Calculated properties

GaAl<sub>5</sub>As<sub>4</sub>Sb<sub>2</sub> (space group P3m1, #156) by HSE06 -> cell volume 299.3 Å³, number of formula units Z 1, volume per atom 24.95 Å³
Cs<sub>2</sub>PtBi<sub>2</sub> (space group Cmmm, #65) by PBE -> cell volume 424.0 Å³, number of atoms in the cell 10
MnFe<sub>2</sub>Co (space group P4mm, #99) by MEAM (force field) (remark: doubtful: it relaxed to a cell whose proportions differ from the given one's by over 8%) -> cell volume 46.54 Å³, number of atoms in the cell 4, volume per atom 11.64 Å³
Y<sub>3</sub>Co<sub>2</sub>In<sub>3</sub> (space group Amm2, #38) by r2SCAN -> cell volume (Z = 2) 360.5 Å³
ZnHgSTe (space group Pmm2) by PBEsol -> cell volume 209.7 Å³, number of formula units Z 2, volume per atom 26.21 Å³
CsSe6Ta3 (space group P-62m) by PBE -> cell volume (Z = 1) 297.5 Å³
Ca<sub>7</sub>Ru<sub>2</sub>O<sub>12</sub> (space group R32, #155) by r2SCAN -> cell volume (hexagonal axes) 819.6 Å³, number of formula units Z 3
SrTiP2O8 (space group P-3m1) by PBEsol -> cell volume (Z = 1) 156.2 Å³